Calculated properties

Compound & Symmetry & Case & Theory & Remark & Result \\
\hline
NdCdGa & P-62m & electrons & r²SCAN with spin–orbit coupling & The undoped crystal's own electrons and holes change the coefficient by 10 μV/K or more up to 10²¹ per cm³ at 300 K, up to 10²¹ at 600 K and up to 10²¹ at 900 K, and the second set's often at heavier doping and lower temperature too. Those values hang on the overlap, and on giving electrons and holes the same relaxation time. r2SCAN can close a real gap. In the DFT code and without spin-orbit coupling, HSE06 gives these bands no gap & maximum power factor divided by relaxation time at 300 K 1.9 ×10¹⁰ W/(m K² s); maximum power factor divided by relaxation time at 600 K 8.5 ×10¹⁰ W/(m K² s); maximum power factor divided by relaxation time at 900 K 14 ×10¹⁰ W/(m K² s) \\
ordered CaSe$_{0.2}$S$_{0.8}$ & C2/m, monoclinic & mobile electrons & r²SCAN with spin–orbit coupling & - & maximum power factor divided by relaxation time at 300 K 11 ×10¹⁰ W/(m K² s); maximum power factor divided by relaxation time at 600 K 31 ×10¹⁰ W/(m K² s); maximum power factor divided by relaxation time at 900 K 55 ×10¹⁰ W/(m K² s) \\
Ca$_3$AsCl$_3$ & Pm-3m, cubic & p-type carriers & r²SCAN with spin–orbit coupling & - & (S²σ/τ)_max at T = 600 K subject to abs(S) ≥ 100 μV/K 18 ×10¹⁰ W/(m K² s) \\
Pt$_2$LuB & P6$_2$22, hexagonal & mobile electrons & HSE06 with spin–orbit coupling & - & maximum power factor divided by relaxation time at 300 K 4.9 ×10¹⁰ W/(m K² s); maximum power factor divided by relaxation time at 600 K 15 ×10¹⁰ W/(m K² s); maximum power factor divided by relaxation time at 900 K 23 ×10¹⁰ W/(m K² s) \\
NdKTe$_2$ & R-3m, rhombohedral & p-type carriers & HSE06 & - & maximum power factor divided by relaxation time at 300 K 8.3 ×10¹⁰ W/(m K² s); maximum power factor divided by relaxation time at 600 K 21 ×10¹⁰ W/(m K² s); maximum power factor divided by relaxation time at 900 K 35 ×10¹⁰ W/(m K² s) \\
NdBr3 & Cmcm & holes & HSE06 & - & maximum power factor divided by relaxation time at 300 K 6.5 ×10¹⁰ W/(m K² s); maximum power factor divided by relaxation time at 600 K 16 ×10¹⁰ W/(m K² s); maximum power factor divided by relaxation time at 900 K 29 ×10¹⁰ W/(m K² s) \\
ZnAs$_2$F$_{12}$ & P-1, triclinic & p-type carriers & HSE06 with spin–orbit coupling & The holes are so heavy that they may hop rather than move in bands, which the calculation assumes & maximum power factor divided by relaxation time at 300 K 12 ×10¹⁰ W/(m K² s); maximum power factor divided by relaxation time at 600 K 10 ×10¹⁰ W/(m K² s); maximum power factor divided by relaxation time at 900 K 9.1 ×10¹⁰ W/(m K² s) \\
Na$_5$P$_3$O$_{10}$ & C2/c, monoclinic & p-type carriers & HSE06 with spin–orbit coupling & The holes are so heavy that they may hop rather than move in bands, which the calculation assumes & maximum power factor divided by relaxation time at 300 K 9.3 ×10¹⁰ W/(m K² s); maximum power factor divided by relaxation time at 600 K 9.9 ×10¹⁰ W/(m K² s); maximum power factor divided by relaxation time at 900 K 8.6 ×10¹⁰ W/(m K² s) \\
LaTa3O9 & Pnma & electrons & r²SCAN with spin–orbit coupling & - & maximum power factor divided by relaxation time at 300 K 21 ×10¹⁰ W/(m K² s); maximum power factor divided by relaxation time at 600 K 34 ×10¹⁰ W/(m K² s); maximum power factor divided by relaxation time at 900 K 46 ×10¹⁰ W/(m K² s) \\
Ta$_2$BaO$_6$ & Pmma, orthorhombic & mobile electrons & r²SCAN with spin–orbit coupling & - & maximum power factor divided by relaxation time at 300 K 11 ×10¹⁰ W/(m K² s); maximum power factor divided by relaxation time at 600 K 23 ×10¹⁰ W/(m K² s); maximum power factor divided by relaxation time at 900 K 36 ×10¹⁰ W/(m K² s) \\
SrBiO3 & C2/c & electrons & HSE06 with spin–orbit coupling & - & (S²σ/τ)_max at T = 600 K subject to abs(S) ≥ 100 μV/K 16 ×10¹⁰ W/(m K² s) \\
antiperovskite AlY$_3$C & - & mobile electrons & r²SCAN with spin–orbit coupling & The undoped crystal's own electrons and holes change the coefficient by 10 μV/K or more up to 10²⁰ per cm³ at 300 K, up to 10²⁰ at 600 K and up to 10²¹ at 900 K, and the second set's often at heavier doping and lower temperature too. Those values hang on the overlap, and on giving electrons and holes the same relaxation time. r2SCAN can close a real gap. HSE06 gives these bands no gap & maximum power factor divided by relaxation time at 300 K 4.6 ×10¹⁰ W/(m K² s); maximum power factor divided by relaxation time at 600 K 16 ×10¹⁰ W/(m K² s); maximum power factor divided by relaxation time at 900 K 27 ×10¹⁰ W/(m K² s) \\
Ca2Ag3TaO6 & C2/m & electrons & HSE06 with spin–orbit coupling & - & maximum power factor divided by relaxation time at 300 K 4.3 ×10¹⁰ W/(m K² s); maximum power factor divided by relaxation time at 600 K 12 ×10¹⁰ W/(m K² s); maximum power factor divided by relaxation time at 900 K 25 ×10¹⁰ W/(m K² s) \\
In$_2$ZnTe$_2$S$_2$ & P1, triclinic & p-type carriers & r²SCAN with spin–orbit coupling & - & maximum power factor divided by relaxation time at 300 K 5.9 ×10¹⁰ W/(m K² s); maximum power factor divided by relaxation time at 600 K 16 ×10¹⁰ W/(m K² s); maximum power factor divided by relaxation time at 900 K 28 ×10¹⁰ W/(m K² s) \\
Cu3PO4 & P-3m1 & holes & r²SCAN with spin–orbit coupling & The undoped crystal's own electrons and holes change the coefficient by 10 μV/K or more up to 10¹⁹ per cm³ at 600 K and up to 10²⁰ at 900 K, and the second set's often at heavier doping and lower temperature too. Those values, of which some even have their sign reversed, hang on the gap, and on giving electrons and holes the same relaxation time. r2SCAN usually makes a gap too narrow. HSE06 gives these bands a gap of 1.96 eV & maximum power factor divided by relaxation time at 300 K 23 ×10¹⁰ W/(m K² s); maximum power factor divided by relaxation time at 600 K 28 ×10¹⁰ W/(m K² s); maximum power factor divided by relaxation time at 900 K 26 ×10¹⁰ W/(m K² s) \\
In$_2$O$_3$ & Pbcn, orthorhombic & p-type carriers & r²SCAN with spin–orbit coupling & The undoped crystal's own electrons and holes change the coefficient by 10 μV/K or more up to 10¹⁸ per cm³ at 900 K, and the second set's often at heavier doping and lower temperature too. Those values hang on the gap, and on giving electrons and holes the same relaxation time. r2SCAN usually makes a gap too narrow. HSE06 gives these bands a gap of 2.48 eV; The holes are so heavy that they may hop rather than move in bands, which the calculation assumes & maximum power factor divided by relaxation time at 300 K 27 ×10¹⁰ W/(m K² s); maximum power factor divided by relaxation time at 600 K 29 ×10¹⁰ W/(m K² s); maximum power factor divided by relaxation time at 900 K 29 ×10¹⁰ W/(m K² s) \\